Simulation summary

Formula; Symmetry; Theory; Unit cell volume (hexagonal axes, 12 atoms) [Å³]
rhombohedral MgSrSeTe; R3m; GGA-PBEsol; 331.6